Rb<sub>2</sub>In<sub>3</sub> (I4/mmm) | r2SCAN | unit cell volume 761.8 Å³ | number of atoms in the cell 20
GaAl2P3 (P3m1) | PBEsol+D3(BJ) | unit cell volume 120.5 Å³ | number of formula units Z 1
Pt<sub>5</sub>Zn<sub>2</sub>Si (Pbam) | r2SCAN | cell volume V (Z = 2) 229.8 Å³
TaRe<sub>3</sub> (P2/m) | PET-MAD-S 1.6 (machine-learned potential) | unit-cell volume (4 atoms) 61.73 Å³
Cd<sub>4</sub>Te<sub>2</sub>SeS (I-42m) | r²SCAN+rVV10 | unit cell volume 487.2 Å³ | number of formula units Z 2 | volume per atom 30.45 Å³
Cd<sub>3</sub>Hg<sub>3</sub>S<sub>2</sub>Te<sub>4</sub> (P3m1) | PBEsol | volume of the unit cell (12 atoms) 374.6 Å³
α-Sn (Fd-3m) | GFN1-xTB (tight binding) | cell volume (8 atoms) 275.5 Å³ | volume per atom 34.43 Å³
V6IrAu (Pm-3) | r2SCAN | volume of the unit cell 110.2 Å³ | number of atoms in the cell 8
ScLiSe2 (R3m) | optB88-vdW | cell volume (hexagonal axes) 274.2 Å³ | number of formula units Z 3
ZrIn<sub>2</sub>Al (I4/mmm) | PBEsol | cell volume (Z = 2) 161.3 Å³
La4YSn3 (I4/mcm) | r²SCAN+SOC | cell volume (32 atoms) 1013 Å³
CsPb2Cl5 (Immm) | PBEsol | unit cell volume (Z = 2) 483.1 Å³ | volume per atom 30.19 Å³